amorphous Si43Al34Sc16Ti7 oxynitride with 16% N by DFT-HSE06 (remark: a learned potential made the glass) => calculated electronic band gap taking tail states into account 4.057 eV